Computed values

GGA-PBEsol gives the gallium aluminum indium nitride Ga4AlInN6 [No. 146] a direction-averaged hole mass m_h (harmonic mean) of 0.427 m_0, a Voigt–Reuss–Hill shear modulus of 97.03 GPa, a modulus of elasticity (Hill average) of 246.6 GPa, a second-order elastic constant C11 of 321.7 GPa and a second-order elastic constant C12 of 124.4 GPa.
r2SCAN with spin–orbit coupling gives hole-type charge carriers in InP4N7 [No. 31] a thermoelectric power at 300 K and a carrier density of 1e+18 cm⁻³ of 657 μV/K, a thermoelectric power at 300 K and a carrier density of 1e+19 cm⁻³ of 458 μV/K, a thermoelectric power at 300 K and a carrier density of 1e+20 cm⁻³ of 263 μV/K and a thermoelectric power at 300 K and a carrier density of 1e+21 cm⁻³ of 95 μV/K.
r²SCAN predicts that Hf6ZnAl2 intermetallic [No. 189] has a lightness in the CIE L*a*b* color space of 80, a color coordinate a* of -3, a CIELAB yellow-blue coordinate b* of 6 and a CIELAB chroma of 7.
r²SCAN predicts that the zirconium tantalum niobium germanide Zr2TaNbGe2 [No. 71] has an Eliashberg coupling constant λ of 0.30, a relative contribution of the three lowest phonon branches to λ of 33 %, a superconducting transition temperature of 0.00 K, a T_c^aniso of 0.00 K, a renormalized Sommerfeld coefficient γ_0(1 + λ_ep) of 7.9 mJ/(K² mol of formula units) and a N(E_F) for both spins of 0.43 per eV per atom.